| Compound | Symmetry | Case | Functional | Remark | Grain-interior phonon thermal conductivity parallel to a at 100 nm grain size [W/(m·K)] | Phonon thermal conductivity in the b direction inside one 100 nm grain [W/(m·K)] | Single-grain lattice thermal conductivity κ_l (c axis, 100 nm grain) [W/(m·K)] |
|---|---|---|---|---|---|---|---|
| trigonal V6C5 | - | at 600 kelvin | r²SCAN | metallic, and in good metals electrons carry most of the heat; by PBEsol, their part is 13 W/(m K) at 300 K; the lattice part leaves out scattering by electrons, so may be too high | 12 | 12 | 11 |
| orthorhombic ZnBa2P2 | Ibam | at 300 kelvin | r2SCAN+rVV10 | - | 1.5 | 1.1 | 1.9 |
| orthorhombic TiOF2 | C222_1 | at 300 kelvin | r2SCAN+rVV10 | - | 3.8 | 2.0 | 5.4 |
| tetragonal TiSrN2 | P4/nmm | at 600 kelvin | r²SCAN | - | 4.7 | 4.7 | 3.6 |
| tetragonal SnMgCu2Te4 | P-42m | at 300 kelvin | r2SCAN+rVV10 | metallic, and in good metals electrons carry most of the heat; the lattice part leaves out scattering by electrons, so may be too high | 3.7 | 3.7 | 3.0 |
| rhombohedral CaZnC2O6 | R-3 | at 300 kelvin | r²SCAN | - | 3.7 | 3.7 | 2.8 |
| tetragonal SnGeMoO6 | P4_2nm | at 600 kelvin | r²SCAN | - | 4.4 | 4.4 | 4.9 |
| trigonal MgBa2F6 | P-3m1 | at 300 kelvin | r²SCAN | - | 1.9 | 1.9 | 2.1 |
| orthorhombic Nd4O4Se3 | Amm2 | at 300 kelvin | r²SCAN | - | 3.9 | 5.3 | 1.7 |
| EuHBr | P4/nmm | at 300 K | r²SCAN | - | 2.9 | 2.9 | 1.4 |
| rhombohedral Ca6N2Te3 | R-3c | at 600 kelvin | r2SCAN+rVV10 | - | 0.96 | 0.96 | 1.6 |
| tetragonal Sn2HgMgP4 | I-4 | at 300 kelvin | r2SCAN+rVV10 | - | 2.4 | 2.4 | 1.6 |
| orthorhombic Zr3O3N2 | Cmc2_1 | at 300 kelvin | r²SCAN | - | 7.1 | 4.6 | 6.1 |
| Cu2ZnO4 | I41/amd | at 300 K | r²SCAN | - | 21 | 21 | 3.2 |
| monoclinic SnSc2Te4 | C2/m | at 300 kelvin | r2SCAN+rVV10 | - | 0.82 | 1.4 | 0.90 |
| tetragonal MgSb2O4 | P4_2/mbc | at 300 kelvin | r²SCAN | - | 2.6 | 2.6 | 4.5 |
| orthorhombic Cd2OSe | Cmc2_1 | at 300 kelvin | r²SCAN | - | 1.9 | 0.99 | 1.2 |
| trigonal CrBiTeO6 | P-31c | at 300 kelvin | r2SCAN+U | - | 5.3 | 5.3 | 3.6 |
| orthorhombic Y2CaGe4O12 | Cmme | at 600 kelvin | r²SCAN | - | 1.7 | 1.5 | 2.0 |
| orthorhombic CoTmCsS3 | Cmcm | at 300 kelvin | r2SCAN+rVV10 | - | 3.5 | 0.64 | 1.9 |
| P2S7 | P-1 | at 300 K | r2SCAN+rVV10 | - | 0.91 | 1.1 | 1.3 |
| cadmium thiogallate (Ga2CdS4) | - | at 300 kelvin | r²SCAN | - | 3.3 | 3.3 | 3.4 |
| tetragonal BaLi2SiS4 | I-42m | at 600 kelvin | r²SCAN | - | 1.3 | 1.3 | 1.1 |
| trigonal V2PdNiO8 | P-3m1 | at 600 kelvin | r2SCAN+U | - | 4.1 | 4.1 | 4.0 |
| tetragonal Ag2CaP4O12 | P4/nbm | at 300 kelvin | r²SCAN | - | 1.5 | 1.5 | 1.6 |